First-principles data

| Crystal | Symmetry | Method | Result |
|---|---|---|---|
| Al2 Ca1 Rh2 | P4/nmm | r²SCAN | cell volume 180.0 Å³; number of atoms in the cell 10; volume per atom 18.00 Å³ |
| Cu2 Ga1 In1 S4 | I-42m | r²SCAN | unit cell volume 317.3 Å³; number of atoms in the cell 16; volume per atom 19.83 Å³ |
| cubic Pb2ScTaO6 | Fm-3m | HSE | volume of the conventional unit cell 535.6 Å³; number of atoms in the cell 40 |
| NaAg3ZrS4 | P-43m | r²SCAN | cell volume (Z = 1) 228.2 Å³; volume per atom 25.35 Å³ |
| Be1 Se1 | P4/nmm | DFT-LDA | cell volume V (4 atoms) 70.37 Å³ |
| Au3 Ba4 Ge20 | Pm-3n | GGA-PBEsol | unit-cell volume 1252 Å³; number of atoms in the cell 54; volume per atom 23.19 Å³ |
| Au1 S2 Sc1 | P2/c | r²SCAN | unit-cell volume (8 atoms) 173.5 Å³ |
| MoB2O6 | P2/c | r²SCAN | unit cell volume (Z = 4) 452.9 Å³ |
| As1 Cu1 Sc2 | Cmcm | r²SCAN | unit cell volume 313.1 Å³; number of atoms in the cell 16 |
| S1 Te1 Ti1 | P-3m1 | rVV10 | volume of the conventional unit cell (6 atoms) 139.9 Å³; volume per atom 23.32 Å³ |
| HgAl2Se4 | P-42m | HSE | cell volume 182.5 Å³; number of atoms in the cell 7; volume per atom 26.08 Å³ |
| Ca3 Pt2 | R-3 | r2SCAN+rVV10 | cell volume V (hexagonal axes, Z = 9) 1106 Å³ |
| TiMoS4 | P-6m2 | r2SCAN+D3(BJ) | unit cell volume (Z = 1) 110.6 Å³ |
| Ga15 Ni1 O48 Si16 | P31m | r²SCAN | volume of the conventional unit cell (Z = 1) 913.6 Å³ |
| C<sub>4</sub>H<sub>12</sub>CuN<sub>2</sub>O<sub>6</sub> | C2/c | HSE06+D3(BJ) | conventional cell volume (Z = 4) 817.0 Å³ |
| Al3Si6N11 | P4bm | PET-OMAD-S (machine-learned potential) | unit cell volume 434.7 Å³; number of atoms in the cell 40 |
| CaCuPt4 | Cmmm | r²SCAN | unit cell volume 209.5 Å³; number of formula units Z 2 |
| Sc4 Se1 Zr1 | C2/c | r²SCAN | volume of the unit cell (Z = 4) 582.7 Å³ |
| Hf1 Os1 Si1 | Ama2 | r²SCAN | conventional cell volume (36 atoms) 560.9 Å³ |
| As2 B3 Sb1 | P3m1 | r²SCAN | cell volume 91.18 Å³; number of atoms in the cell 6 |
| H2 Ni2 Th1 | P6/mmm | r²SCAN | volume of the conventional unit cell 56.50 Å³; number of atoms in the cell 5 |
| K1 O12 P4 Y1 | C2/c | r²SCAN | volume of the unit cell 938.9 Å³; number of formula units Z 4 |
| NiNb3S6 | P6322 | GGA-PBE | cell volume V 347.4 Å³; number of atoms in the cell 20; volume per atom 17.37 Å³ |
| Pt2Cu5Zn | Pbam | r²SCAN | unit-cell volume (16 atoms) 202.9 Å³; volume per atom 12.68 Å³ |
| I1 Te1 V1 | P2<sub>1</sub>/m | rev-vdW-DF2 | unit cell volume 170.4 Å³; number of atoms in the cell 6; volume per atom 28.40 Å³ |
| La3 O1 Zr1 | Pm-3m | SevenNet-l3i5 (machine-learned potential) | cell volume (Z = 1) 131.4 Å³ |
| AuZn2 | Fm-3m | PET-OMAD-S (machine-learned potential) | volume of the unit cell (12 atoms) 215.1 Å³ |
| Ba2 Cu3 O5 | Immm | GGA-PBEsol | conventional cell volume (20 atoms) 269.2 Å³; volume per atom 13.46 Å³ |
| In1 Mo1 O4 | Cmmm | r²SCAN | volume of the conventional unit cell (Z = 2) 145.0 Å³ |
| Hf1 Se5 | Cmcm | rVV10 | volume of the unit cell 644.5 Å³; number of atoms in the cell 24 |
| Ca2 Rh1 Si1 | Amm2 | GGA-PBEsol | volume of the unit cell (Z = 2) 187.4 Å³; volume per atom 23.43 Å³ |
| Y2HfZrRh12 | I4/mmm | GGA-PBEsol | volume of the unit cell 491.1 Å³; number of formula units Z 2 |